Simulation summary

r2SCAN+U gives GaAu$_2$NiO$_4$ (P$\bar{3}$m1, #164) a magnetic moment per formula unit of 0.00 μB.
r2SCAN gives NiK$_2$O$_2$ (I4/mmm, #139) (remark: other calculations of this phase find no net moment) a magnetic moment per formula unit of 2.0 μB.